At the DFT-r2SCAN level, La2Ni2Sn3 (space group Cmcm) shows a Re(ε) at 633 nm of 2.8 and an imaginary part of the dielectric constant at a wavelength of 633 nm of 18.